First-principles data

Task: estimate the rev-vdW-DF2 result for B2 CuZn.
Answer: cell volume V 25.56 Å³ and number of formula units Z 1